DFT results

bcc titanium by GFN1-xTB (tight binding) → unit-cell volume (2 atoms) 35.47 Å³, volume per atom 17.73 Å³